{"formula": "2H delafossite copper indium oxide", "case": "Mg_Cu, in the growth that favours it most", "xc": "r2SCAN with HSE06 band edges", "formation energy at the VBM for charge state +1 [eV]": 0.93, "formation energy at the VBM for charge state 0 [eV]": 2.52}